We ran r²SCAN on K2HfSi3O9·H2O (P2_12_12_1) and found that its cell volume (72 atoms) is 976.3 Å³.
We ran r²SCAN on Ga3 K1 P4 Zn1 (P3m1) and found that its cell volume (Z = 2) is 386.1 Å³.
When 3R-TaS2 (R3m) is calculated with rev-vdW-DF2, the cell volume (hexagonal axes, 9 atoms) is 173.7 Å³ and the volume per atom is 19.30 Å³.
When Al5 As2 Sb3 (R3m) is calculated with SG4, the cell volume (hexagonal axes) is 794.3 Å³ and the number of atoms in the cell is 30.
When Mn1 Rh3 Sc2 (P-3m1) is calculated with PET-OMat-S (machine-learned potential), the cell volume is 95.47 Å³ and the number of atoms in the cell is 6.
We ran PBEsol on HfPdCdAl (F-43m) and found that its cell volume (16 atoms) is 277.3 Å³.
We ran LDA on Al1 Ga1 Sb2 (P-4m2) and found that its cell volume is 112.4 Å³ and its number of atoms in the cell is 4.
We ran GFN1-xTB (tight binding) on C4 Mo1 V3 (P4/mmm) and found that its cell volume is 71.93 Å³ and its number of atoms in the cell is 8.
When aluminum orthoniobate (Cmmm) is calculated with PBEsol, the cell volume (12 atoms) is 123.8 Å³.
We ran PBEsol on ZrTi3O8 (Cm) and found that its cell volume (24 atoms) is 289.8 Å³.
We ran r²SCAN on C1 Pb1 Si1 Sn1 (Cm) and found that its cell volume is 536.1 Å³, its number of formula units Z is 6 and its volume per atom is 22.34 Å³.
When Mo1 Ta1 Te4 (Pm) is calculated with r²SCAN+rVV10, the cell volume (Z = 1) is 156.8 Å³.
When rock-salt PbTe (Fm-3m) is calculated with PET-OMAD-S (machine-learned potential), the cell volume is 267.2 Å³ and the number of formula units Z is 4.
When B3 Ga4 Sb7 (R3) is calculated with r²SCAN, the cell volume (hexagonal axes) is 998.1 Å³ and the number of atoms in the cell is 42.
We ran revTPSS on Pb3BiV3O12 (Cc) and found that its cell volume (Z = 4) is 1265 Å³ and its volume per atom is 16.64 Å³.
We ran r²SCAN on Mg3 O4 Zn1 (I4/mmm) and found that its cell volume (32 atoms) is 301.1 Å³.
When Cu1 F6 Pd2 (Pbca) is calculated with r²SCAN, the cell volume (36 atoms) is 451.1 Å³.
We ran AM05 on C4 Ti3 W1 (P-6m2) and found that its cell volume is 83.82 Å³ and its number of atoms in the cell is 8.
When TiSiC2 (P63mc) is calculated with MACE-MPA-0 (machine-learned potential), the cell volume is 94.83 Å³ and the number of formula units Z is 2.
We ran LDA on Ba2 Ge1 Te3 (P-3m1) and found that its cell volume (6 atoms) is 211.4 Å³.
We ran vdW-DF-cx on KCu3S2 (C2/m) and found that its cell volume (24 atoms) is 416.6 Å³.
When B4 V1 W2 (Immm) is calculated with r²SCAN, the cell volume (14 atoms) is 129.9 Å³.
When Ga1 In1 Ti2 (P4/mmm) is calculated with r²SCAN, the cell volume is 68.74 Å³ and the number of formula units Z is 1.
We ran PBE on BaSiO2S (P4/mmm) and found that its cell volume is 74.19 Å³ and its number of formula units Z is 1.